Calculated properties

Calculations on In6PdGe2 (P-62m) with DFT-r2SCAN yield an unscreened Drude plasma frequency ħω_p of 5.88 eV, a minimum principal-axis bare plasma energy ħω_p,min of 5.71 eV, a lowest bulk plasmon energy of 12.42 eV, a localised surface plasmon Q factor (−ε1/ε2) for 633 nm light of 0.90, a solar absorptivity of the opaque material of 21 % and a visible light transmission (VLT) through a 10 nm film of 12 %.

With DFT-r2SCAN, we obtain for Mo2Ta3Ti (P4/mmm) (remark: metallic, and in good metals electrons carry most of the heat) an electronic thermal conductivity κe at room temperature estimated using the Wiedemann-Franz law of 27 W m-1 K-1, a ratio of bulk modulus to shear modulus of 3.17, a speed of longitudinal sound waves of 4.70 km s⁻¹, a speed of sound (transverse waves) of 2.22 km s⁻¹, a mean acoustic wave velocity of 2.50 km s⁻¹, a θD of 289 K and a minimum phonon thermal conductivity of 0.77 W m-1 K-1.

Calculations on InBa4O (Cmcm) with rev-vdW-DF2 yield a theoretical density of 5.17 g/cc, an E_hull (compound itself excluded from the hull) of 58 meV atom⁻¹ and a DOS(EF) of 0.44 per eV per atom.

Calculations on Ga3Ru2Mg3 (P-62m) with DFT-r2SCAN (remark: metallic, and in good metals electrons carry most of the heat) yield a ratio of bulk modulus to shear modulus of 3.10, a speed of longitudinal sound waves of 4.95 km s⁻¹, a speed of sound (transverse waves) of 2.35 km s⁻¹, a mean acoustic wave velocity of 2.64 km s⁻¹, a θD of 310 K and a minimum phonon thermal conductivity of 0.83 W m-1 K-1.

With r2SCAN+U, we obtain for CrFeMgO4 (P4_122) a ratio of bulk modulus to shear modulus of 2.22, a speed of longitudinal sound waves of 8.26 km s⁻¹, a speed of sound (transverse waves) of 4.38 km s⁻¹, a mean acoustic wave velocity of 4.89 km s⁻¹, a θD of 669 K and a minimum phonon thermal conductivity of 2.0 W m-1 K-1.

Calculations on the neutral Sn self-interstitial (Sn_i) in Sn3Rh4Sb (Pm) (32-atom supercell, referenced to the pure elements) with PET-OMAD-S (machine-learned potential) (remark: doubtful: a label or description may not fit the structure that was computed) yield an energy of formation of 2.72 eV.

With DFT-r2SCAN, we obtain for AlCuF6 (R-3) (at 300 kelvin) a third- to second-order force ratio F3/F2 in percent at classical thermal displacements of 16, a 4ph percentage of the scattering rate of heat-carrying modes of 6 and a tunnelling contribution as a percentage of thermal conductivity of 2.

Calculations on ZrCuAg (P-6m2) with DFT-r2SCAN yield a Zr 4d PDOS per atom integrated over occupied states of 3.3, a mean energy of the filled zirconium 4d states measured from the Fermi level of -1.80 eV, a Cu 3d PDOS per atom integrated over occupied states of 9.7, a mean energy of the filled copper 3d states measured from the Fermi level of -2.82 eV, an Ag 4d PDOS per atom integrated over occupied states of 9.7 and a mean energy of the filled silver 4d states measured from the Fermi level of -5.38 eV.

Calculations on RbAlN4H8 (P4/n) with DFT-HSE06 yield an ε_inf of 2.64, an index of refraction (n) of 1.63, a birefringence Δn of 0.029, a reflectance R (hν < Eg) of 0.057 and an electronic contribution to the polarizability of 11.2 Å³ per formula unit.

With DFT-r2SCAN, we obtain for Co2Ge (Pnma) (at 300 K) a Λ_median of heat-carrying phonons of 9.4 nm, a median heat-carrier speed of 2.5 km s⁻¹ and a median lifetime of heat-carrying phonons of 3.6 ps.

With DFT-r2SCAN, we obtain for VRh3Na4S8 (R-3m) a ⟨μ_spin(V)⟩ including induced moments of 2 μB.

Calculations on Cu replacing Mg (CuMg) in MgSeO3 (Pnma) (at the chemical potential limit most favorable to the defect) with r2SCAN with HSE06 band edges yield a formation energy with the Fermi level at midgap of 0.49 eV.

With DFT-r2SCAN, we obtain for NdCsP4O12 (P2_1) a Cs-projected mean phonon frequency of 52 cm⁻¹, a Nd-projected mean phonon frequency of 142 cm⁻¹, a P-projected mean phonon frequency of 641 cm⁻¹ and an O-projected mean phonon frequency of 519 cm⁻¹.

Calculations on ZnAg2Ba2 (C2/m) with DFT-r2SCAN (remark: metallic, and in good metals electrons carry most of the heat) yield a ratio of bulk modulus to shear modulus of 2.56, a speed of longitudinal sound waves of 2.66 km s⁻¹, a speed of sound (transverse waves) of 1.35 km s⁻¹, a mean acoustic wave velocity of 1.51 km s⁻¹, a θD of 142 K and a minimum phonon thermal conductivity of 0.30 W m-1 K-1.

With r2SCAN+rVV10, we obtain for ZnTl2GeTe4 (I-42m) a convex hull distance ΔE_hull of 0.0 meV atom⁻¹, a cohesive energy (E_coh) of 2.88 eV/atom, a theoretical density of 7.21 g/cc and a SOC-corrected formation energy of -0.288 eV/atom.

With DFT (LDA), we obtain for a neutral S-site vacancy (VS) in Sc2CS (R-3m) (28-atom supercell, referenced to the pure elements) (remark: doubtful: it includes the strain energy of another functional's geometry) an energy of formation of 4.58 eV.

Calculations on Gd2GeO5 (Pnma) with DFT-r2SCAN yield a high-frequency edge of the phonon DOS of 824 cm⁻¹, a highest zone-centre LO frequency of 824 cm⁻¹, a mean vibrational frequency of 340 cm⁻¹, a Debye temp. (from avg. phonon frequency) of 653 K, a largest phonon DOS gap of 36 cm⁻¹ and a ZPE of 63.3 meV atom⁻¹.

With DFT-r2SCAN, we obtain for γ-MgH2 (Pbcn) a static relative permittivity of 9.9.

Calculations on the (311) face of La5B2N6 (C2/m) (LaB termination above N) with DFT-r2SCAN yield an outward displacement of the outermost B atoms relative to the slab centre of -0.23 Å and an outward displacement of the outermost La atoms relative to the slab centre of -0.16 Å.

Calculations on ScCo2Ga (Fm-3m) with DFT-r2SCAN yield a stiffness coefficient c11 of 188 GPa, a stiffness coefficient c12 of 65.6 GPa and a stiffness coefficient c44 of 92.6 GPa.

Calculations on C17H16N2 (P-1) with r2SCAN+rVV10 yield a ratio of bulk modulus to shear modulus of 2.30, a speed of longitudinal sound waves of 3.78 km s⁻¹, a speed of sound (transverse waves) of 1.98 km s⁻¹, a mean acoustic wave velocity of 2.22 km s⁻¹, a θD of 316 K and a minimum phonon thermal conductivity of 0.99 W m-1 K-1.

With r2SCAN+rVV10, we obtain for NpRbCsBr6 (P-31c) a convex hull distance ΔE_hull of 74 meV atom⁻¹, a cohesive energy (E_coh) of 3.55 eV/atom, a theoretical density of 4.17 g/cc and a SOC-corrected formation energy of -1.828 eV/atom.

With r2SCAN+rVV10, we obtain for Pd(001) on Zr-ended CaZrO3(010) (orthorhombic perovskite structure) an interfacial distance of 2.10 Å.

With r2SCAN+U, we obtain for Li2MnCr2Ti2P6O24 (P-1) a principal component of the electric field gradient at the titanium site of -1.09 ×10²¹ V/m², a titanium electric field gradient (EFG) asymmetry parameter of 0.38, a Ti quadrupolar coupling constant CQ (absolute value) of 6.54 MHz and a highest NQR transition frequency for Ti of 1.38 MHz.

Calculations on SrScO5As (C2/c) with DFT-r2SCAN yield a square root of the a-axis mean-square displacement of As at 298 K of 0.067 Å, a √⟨u_b²⟩ of As at 298 K of 0.066 Å, an rms displacement of As along c at 298 K of 0.073 Å, a square root of the a-axis mean-square displacement of O at 298 K of 0.102 Å, a √⟨u_b²⟩ of O at 298 K of 0.090 Å and an rms displacement of O along c at 298 K of 0.099 Å.

With DFT-HSE06, we obtain for Li2K2TeSe (P4mm) a calculated energy band gap of 3.32 eV.

With DFT-HSE06, we obtain for the O self-interstitial (O_i) in α-ZnP2O6 (C2/c) a trap level Et − Ev (2+/1+) of 0.30 eV, a trap depth Ec − Et (2+/1+) of 6.78 eV, a trap level Et − Ev (1+/0) of 1.90 eV, a trap depth Ec − Et (1+/0) of 5.18 eV, a trap level Et − Ev (0/2-) of 3.33 eV and a trap depth Ec − Et (0/2-) of 3.75 eV.

With r2SCAN+U, we obtain for Ni3Tl2F8 (C2/m) a mean Tl Bader volume of 32.5 Å³, a mean Ni Bader volume of 9.0 Å³ and a mean F Bader volume of 14.2 Å³.

Calculations on the (11-20) surface of BaMgAuAg (R3m) (9.5 Å film) with DFT (LDA) yield a WF of 2.82 eV.

Calculations on ZnNiBa (Pnma) with DFT-r2SCAN yield a Ba 5p PDOS per atom integrated over occupied states of 6.0, a mean energy of the filled barium 5p states measured from the Fermi level of -14.06 eV, a Ni 3d PDOS per atom integrated over occupied states of 9.1, a mean energy of the filled nickel 3d states measured from the Fermi level of -1.47 eV, a Zn 3d PDOS per atom integrated over occupied states of 10 and a mean energy of the filled zinc 3d states measured from the Fermi level of -7.19 eV.

With r2SCAN+rVV10, we obtain for Ge(100) with an epitaxial SrTiO3 overlayer, with 0 added O atoms (remark: it rests on a soft mode; an idealized interface; not checked against measurements) a relaxed-ion inverse interface capacitance of 8.9 m²/F and an extra SiO₂-equivalent thickness with electronic and lattice screening of 3.1 Å.

Calculations on Sm2O2S(0001) (P-3m1) with a LaTe(100) (Fm-3m) overlayer with r2SCAN+rVV10 (remark: this method failed a lab check: work of separation) yield an ideal work of separation (W_sep) of 0.787 J m-2.